Computed values

BiAsSe (Pnma)
functional: PBEsol
cell volume V: 301.3 Å³
number of atoms in the cell: 12

LiTl₂CrF₆ (Fm3̄m)
functional: HSE06
unit-cell volume: 574.4 Å³
number of formula units Z: 4

strontium oxide (SrO) (R3̄m)
functional: r2SCAN
cell volume (hexagonal axes): 513.0 Å³
number of formula units Z: 15

cattierite (cobalt disulfide)
functional: HSE06
volume of the conventional unit cell (Z = 4): 177.6 Å³
volume per atom: 14.80 Å³